Simulation summary

- Mg3SnS4 (space group P4/mmm, #123): PET-OMat-S (machine-learned potential) volume of the conventional unit cell (8 atoms) 160.0 Å³
- BaSr2GeI8 (space group P2/m): r²SCAN+rVV10 volume of the conventional unit cell 538.0 Å³, number of atoms in the cell 12, volume per atom 44.83 Å³
- YHfNi4 (space group F-43m, #216): PBE volume of the conventional unit cell (Z = 4) 351.2 Å³
- ScAlN2 (space group P3m1, #156): rev-vdW-DF2 volume of the conventional unit cell 49.77 Å³, number of formula units Z 1
- Y3N (space group P6322): r2SCAN volume of the conventional unit cell (Z = 2) 190.3 Å³
- La4Ag3Au (space group Pm, #6): r2SCAN volume of the conventional unit cell (8 atoms) 226.6 Å³
- Ti5MoSn3 (space group P63/mcm, #193): r2SCAN volume of the conventional unit cell 325.8 Å³, number of formula units Z 2, volume per atom 18.10 Å³
- NaCaY2F9 (space group P63, #173): r2SCAN volume of the conventional unit cell (26 atoms) 325.0 Å³
- PbSiC2 (space group P-4m2, #115): MACE-MPA-0 (machine-learned potential) volume of the conventional unit cell (Z = 1) 57.82 Å³
- Pd2NiB3 (space group Cmcm): PBEsol volume of the conventional unit cell (Z = 4) 225.6 Å³
- MgYAuPb (space group F-43m, #216): SevenNet-0 (machine-learned potential) volume of the conventional unit cell (16 atoms) 378.9 Å³, volume per atom 23.68 Å³
- FeOsO4 (space group Pnc2, #30): r²SCAN+U volume of the conventional unit cell (Z = 2) 125.9 Å³
- Gd3B2N4 (space group Immm, #71): r2SCAN volume of the conventional unit cell 222.7 Å³, number of atoms in the cell 18, volume per atom 12.37 Å³
- PtCu2Al (space group I-4m2, #119): PBEsol volume of the conventional unit cell 102.9 Å³, number of atoms in the cell 8, volume per atom 12.86 Å³
- ZrCo3Ge2Si2 (space group Pm): r²SCAN+rVV10 volume of the conventional unit cell 108.2 Å³, number of formula units Z 1
- Rb2MgVF6 (space group Pmma, #51): r2SCAN volume of the conventional unit cell (Z = 2) 320.6 Å³